DFT results

amorphous B7Co18Fe67Nb8 by DFT-r2SCAN (remark: a learned potential made the glass; some cells are partly ordered) => specific heat capacity in the harmonic approximation at 500 K 0.427 J/(g K), specific heat capacity in the harmonic approximation at 600 K 0.432 J/(g K)
KInBr4 [Pnna, orthorhombic] by r2SCAN+rVV10 shifted to the HSE06 gap => n(0) 1.79, ε∞ 3.22, 589 nm refractive index 1.84, long-wavelength birefringence 0.010, optical anisotropy Δn (589 nm) 0.009, Abbe no. 25
Ca2V2O7 [C2/m, monoclinic] by DFT-r2SCAN => 46 component of the elastic stiffness tensor in Voigt notation 16.1 GPa
Ti4Fe [I4/m] by DFT-r2SCAN => 16 component of the elastic stiffness tensor in Voigt notation 23.8 GPa
KSn2(AsO4)3 [R-3c, rhombohedral] by DFT-r2SCAN => bulk modulus B 100 GPa
Pt6Ge2Si [P-62m, hexagonal] by optPBE-vdW => average volume per atom 15.7 A^3/atom
La2Ir3CuSb4 [P-4m2, tetragonal], 121Sb Mössbauer spectrum by DFT-r2SCAN => mean IS (vs. InSb) 2.09 mm/s
Ni3GeS4 [I-42m, tetragonal] by PBEsol+DMFT => largest screened d-shell local moment in the paramagnetic phase 0.246 Bohr magnetons, largest instantaneous d-shell moment m_inst 1.066 Bohr magnetons
CuBS2 [I-42d, No. 122], Ho at the Cu position by r2SCAN with HSE06 band edges (remark: further charges may be stable; 4f levels left out) => (2+/0) charge transition level above the VBM 1.82 eV, (2+/0) charge transition level below the CBM 0.94 eV
BaMg2Sn4 [Immm, orthorhombic] by DFT-r2SCAN => partial DOS of Ba 5d states at EF per eV and Ba atom 0.30, partial DOS of Sn 5s states at EF per eV and Sn atom 0.029, partial DOS of Sn 5p states at EF per eV and Sn atom 0.31
CrV2S4 [P-1, triclinic] by PBEsol+DMFT => largest screened d-shell local moment in the paramagnetic phase 2.732 Bohr magnetons, largest instantaneous d-shell moment m_inst 3.079 Bohr magnetons
LaY3Bi4 [Cmmm] by DFT-HSE06 => calculated SOC-corrected band gap 0.00 eV
Cd4GeS5 [I4/mmm], on the lattice of Cd4SnS5 by DFT-r2SCAN => nearest-neighbor distance averaged over all atoms 2.743 Å, average nearest-neighbor distance at the 6-coordinate Ge site 2.762 Å
Sn3HfSSe7 [Cm, monoclinic], uniaxial strain ε = +1% along [010] by DFT-r2SCAN => calculated band gap 0.20 eV
Sc5TaCo6 [Immm, orthorhombic] by DFT-r2SCAN => magnetization M 0.22 Bohr magnetons per atom
PtIrTe6 [R-3, rhombohedral] by r2SCAN+rVV10 => bulk modulus B 80 GPa
YZnPO [R-3m], V on Zn's site by r2SCAN with HSE06 band edges => number of unpaired electrons in the +2 charge state 1, number of unpaired electrons in the +1 charge state 2, number of unpaired electrons in the 0 charge state 3, number of unpaired electrons in the -1 charge state 4, number of unpaired electrons in the -2 charge state 5
CsK2CdH5 [I4/mcm, tetragonal] by DFT-r2SCAN => energy above the convex hull 6 meV per atom, crystal binding energy relative to isolated atoms 1.93 eV/atom, density 2.94 g/cm3
PdTi2S6 [P-1, triclinic], T = 600 K by r2SCAN+rVV10 => median heat-carrier MFP 13 nm, median velocity of the phonons responsible for heat conduction 2.8 km/s, median heat-carrier lifetime 4.2 ps
CeCoIn5 [P4/mmm, tetragonal] by DFT-r2SCAN => In 5s PDOS per atom integrated over occupied states 1.1, indium 5s band centre (filled states only, Fermi level at zero) -5.59 eV, In 5p PDOS per atom integrated over occupied states 1.9, indium 5p band centre (filled states only, Fermi level at zero) -3.05 eV
AgScSeS [R3m, rhombohedral] by DFT-r2SCAN (remark: signs depend on the cell's orientation) => clamped-ion electro-optic coefficient r22 -0.85 pm/V, clamped-ion electro-optic coefficient r33 0.21 pm/V, clamped-ion electro-optic coefficient r51 1.15 pm/V, clamped-ion electro-optic coefficient r13 1.13 pm/V
L10 PdAg [P4/mmm, tetragonal] by DFT-r2SCAN => density 11.12 g/cm3, formation energy with respect to competing phases 16 meV per atom, crystal binding energy relative to isolated atoms 3.55 eV/atom, DOS at the Fermi level 0.37 per eV per atom
Ag2SnSiS4 [Pmn21] by DFT-r2SCAN => centre wavenumber of the strongest Raman band 389 cm^-1, integrated intensity of the strongest Raman line as a percentage of the total 14, scattering efficiency of the most intense Raman band 1100 ×10⁻⁹ per cm per sr, combined scattering efficiency of all Raman-active modes 7700 ×10⁻⁹ per cm per sr, average high-frequency dielectric constant ε∞ 7.19
amorphous silicon magnesium yttrium oxide (Mg/(Si+Mg+Y) = 0.15, Y/(Si+Mg+Y) = 0.12) by r2SCAN+rVV10 (remark: a learned potential made the glass) => electronic dielectric constant 2.48, static dielectric constant ε0 6.19